According to r2SCAN+rVV10, a-In₆Se₆₇S₂₇ (remark: a learned potential made the glass) has a density of 3.83 g/cm³. At the DFT-r2SCAN level, Pb7C2 [R-3m] shows a density of 10.51 g/cm³, an energy above competing phases of 713 meV/atom, a cohesive energy of 3.17 eV/atom and a states at Fermi level of 0.43 per eV per atom. At the DFT-PBEsol level, AlMn₄Ti₅ [P4/mmm] shows a density of 6.04 g/cm³, an energy above competing phases of 4 meV/atom and a states at Fermi level of 0.78 per eV per atom. According to a learned potential, a-Si₀.₈₇La₀.₁₃O₁.₂₄₅N₀.₄₆ has a density of 3.104 g/cm³, a number density of 73.452 atoms/nm³ and a mean coordination of the cations of 4.362. At the DFT-HSE06 level, Tm2O3 [R-3c] shows a density of 9.35 g/cm³ and an energy above competing phases of 51 meV/atom. When Tm2O3 (Ia-3) is measured, the density is 8.9 g/cm³. According to DFT-r2SCAN, Al₃Ni₂S₈Zn₃ [P-4] has a density of 3.66 g/cm³, an energy above competing phases of 115 meV/atom, a cohesive energy of 3.90 eV/atom and a states at Fermi level of 0.46 per eV per atom. According to DFT-r2SCAN, Mg₂OS₃Zn₂ [Cm] has a density of 3.302 g/cm³, a mean distance to the nearest neighbour of 2.155 Å, a lattice constant a of 12.60 Å, a lattice constant b of 3.758 Å, a lattice constant c of 6.357 Å and a β of the conventional cell of 102.9 °. According to DFT-r2SCAN, Zr3NiO [Cmcm] has a density of 7.21 g/cm³, an energy above competing phases of -25 meV/atom, a cohesive energy of 6.31 eV/atom and a states at Fermi level of 0.63 per eV per atom.